Computed values

1. Au5InGa (space group P4/mmm): DFT (r2SCAN) unscreened Drude plasma energy 7.86 eV, lowest principal unscreened plasma frequency 7.69 eV, −ε1/ε2 at 633 nm 1.6, total solar absorptance of an opaque surface 20 %, visible transmittance T_vis at a film thickness of 10 nm 33 %, width of the photon-energy range with hyperbolic dispersion 0.00 eV
2. rhombohedral MgCN₂ (011̄2) with a hexagonal WC (101̄0) overlayer: r2SCAN+rVV10 (remark: this method failed a lab check: work of separation) work of separation 0.74 J m⁻²
3. TlMnSnBr₅ (space group C2/c, no. 15): hybrid DFT (HSE06) theoretical Eg^dir 3.44 eV, bandgap calculated with spin–orbit coupling (SOC) 3.14 eV
4. NaCl (space group R3m, no. 160), +3% (112̄0) biaxial strain: HSE06+BSE lowest direct exciton binding energy 1.401 eV, E_opt (first bright exciton) 4.764 eV, BSE refractive index at 589 nm 1.615; vs lab value: unstrained NaCl (Fm-3m): exciton binding energy = 0.9 eV, refractive index = 1.522 (at 3800 nm)
5. Pb₅Sn₃Br₁₆ (space group Cm, no. 8): r2SCAN+rVV10 mean atoms-in-molecules (AIM) charge on Pb 1.20 e, mean atoms-in-molecules (AIM) charge on Sn 1.19 e, mean atoms-in-molecules (AIM) charge on Br -0.60 e
6. Cr₂OSe (space group P2₁/m, no. 11): hybrid DFT (HSE06) ε∞ 7.95, refr. index 2.82, linear birefringence 0.109, sub-bandgap reflectance 0.227, electronic polarisability 10.2 Å³ per formula unit
7. TaFe₄Pt (space group F4̄3m, no. 216): DFT (r2SCAN) Ta 5d orbital occupancy per atom 4.1, centre of gravity of the occupied Ta 5d states with respect to the Fermi energy -2.85 eV, Fe 3d orbital occupancy per atom 6.8, centre of gravity of the occupied Fe 3d states with respect to the Fermi energy -2.62 eV, Pt 5d orbital occupancy per atom 8.9, centre of gravity of the occupied Pt 5d states with respect to the Fermi energy -3.91 eV
8. CdPSeTe₂ (space group C2/m, no. 12): TASK effective mass of electrons 0.45 m0
9. Na₃MnH₈ (space group I4̄2m, no. 121): DFT (r2SCAN) modulus of elasticity in shear 22.9 GPa, E 57.4 GPa, Poisson ratio (ν) 0.26, density 2.08 g/cm3, inverse volume compressibility 38.8 GPa, universal anisotropy index A^U 0.56
10. YbB₆ (space group Pm3̄m, no. 221): DFT (r2SCAN) mean atoms-in-molecules (AIM) charge on Yb 1.66 e, mean atoms-in-molecules (AIM) charge on B -0.28 e
11. UMnGa₅ (space group P4/mmm, no. 123): DFT (r2SCAN) ħω_p 3.46 eV, rms band velocity at the Fermi level 4.67 ×10⁵ m/s, product of electrical resistivity ρ and carrier mean free path λ 20.5 ×10⁻¹⁶ Ω m², plasma frequency along the direction where it is lowest 3.26 eV, maximum plasma energy ħω_p 3.84 eV, ρ0λ along the best axis 16.9 ×10⁻¹⁶ Ω m²
12. YRuBN (space group P4/nmm): DFT (r2SCAN) bulk resistivity times mean free path along the axis where the product is largest 56.0 ×10⁻¹⁶ Ω m²
13. cubic InP (110) with a fcc Au (110) overlayer: r2SCAN+rVV10 (remark: this method failed a lab check: work of separation) work of separation 1.58 J m⁻²
14. CrCo₂Al (space group Fm3̄m, no. 225), +1% (001) biaxial strain: DFT-PBEsol softest optical mode frequency at q = 0 (negative if unstable) 231.4 cm-1
15. RhCuGe (space group P4/nmm, no. 129): DFT (r2SCAN) unscreened Drude plasma energy 4.02 eV, lowest principal unscreened plasma frequency 3.31 eV, lowest plasmon energy 18.34 eV, total solar absorptance of an opaque surface 44 %, visible transmittance T_vis at a film thickness of 10 nm 15 %, width of the photon-energy range with hyperbolic dispersion 0.00 eV
16. Ag4SiO4 (space group P42/n), (110) surface, ending in Ag over O, from the bulk band edges: hybrid DFT (HSE06) VBM depth below vacuum 5.26 eV
17. K₂LiGaF₆ (space group Fm3̄m, no. 225), under 2.5 GPa pressure: DFT-PBEsol average volume per atom 12.1 Å³/atom
18. Ni₉Zn₂Ga (space group P4/mmm, no. 123): DFT (r2SCAN) magnetic moment 0.32 μB per atom
19. Hf₂TiMoN₄ (space group P2/m, no. 10): HSE03 density of states within about 0.2 eV of the Fermi energy 0.219 states/eV per atom
20. YCoNiSi₂ (space group I4̄m2, no. 119), (103) slab, terminated by Co over Si: DFT (r2SCAN) electron work function 4.01 eV
21. ordered Mg₀.₈Cd₀.₂Te (space group P3m1, no. 156), calculated at 300 K: r2SCAN+rVV10 intragrain lattice thermal conductivity along a for a grain size of 100 nm 3.8 W/m-K, intragrain lattice thermal conductivity along b for a grain size of 100 nm 3.8 W/m-K, c-axis lattice thermal conductivity of a single 100 nm grain 1.5 W/m-K
22. Ca₃V₁₂O₂₉(BO₃) (space group P1, no. 1): hybrid DFT (HSE06) theoretical band-gap energy 1.92 eV
23. SrCr₂O₄ (space group P2₁/m, no. 11): r2SCAN+U modulus of elasticity in shear 76.7 GPa, E 196 GPa, Poisson ratio (ν) 0.28, density 5.03 g/cm3, inverse volume compressibility 149 GPa, universal anisotropy index A^U 0.52
24. MgCd₂O₃ (space group Cc, no. 9), holes: r2SCAN + SOC (remark: The undoped crystal's own electrons and holes change the coefficient by 10 μV/K or more up to 10¹⁸ per cm³ at 900 K, and the second set's often at heavier doping and lower temperature too. Those values hang on the gap, and on giving electrons and holes the same relaxation time. r2SCAN usually makes a gap too narrow. HSE06 gives these bands a gap of 2.01 eV) maximum power factor per unit relaxation time (PF/τ) at 300 K 17 ×10¹⁰ W/(m K² s), maximum power factor per unit relaxation time (PF/τ) at 600 K 34 ×10¹⁰ W/(m K² s), maximum power factor per unit relaxation time (PF/τ) at 900 K 41 ×10¹⁰ W/(m K² s)
25. chalcopyrite CuInSe2 (space group I-42d), (111) surface: r2SCAN+rVV10 surface energy 0.65 J m⁻²
26. hcp In (space group P63/mmc): DFT-PBEsol product of resistivity and electron mean free path in the ab plane 7.832 10⁻¹⁶ Ω m², ρ0λ along c 6.452 10⁻¹⁶ Ω m²
27. SrNi₃Zn₉ (space group C2/m, no. 12): DFT (r2SCAN) elastic stiffness constant C46 -1.7 GPa
28. UPoO (space group P4/nmm, no. 129): r2SCAN+rVV10 minimum U–O interatomic distance 2.34 Å, minimum U–Po interatomic distance 3.31 Å
29. AgCd₂AlO₄ (space group I4̄2m, no. 121), Co_Al defect: r2SCAN with HSE06 band edges free-to-bound emission linewidth at 300 K (hole capture in charge state 0) 0.43 eV
30. Pb₂Sn₂S₃Se (space group Cm, no. 8): PET-OMAD-S (machine-learned potential) ΔEf -0.50 eV atom⁻¹
31. film of rhombohedral MgPSe₃ (0001) on tetragonal CuInS₂ (101): r2SCAN+rVV10 with HSE06 band edges valence band offset ΔEv (positive if lower in CuInS₂) -0.637 eV, conduction band offset ΔEc (positive if lower in CuInS₂) 1.18 eV
32. LiAg₂VSe₄ (space group I4̄2m, no. 121): r2SCAN+rVV10 ΔEf -0.57 eV atom⁻¹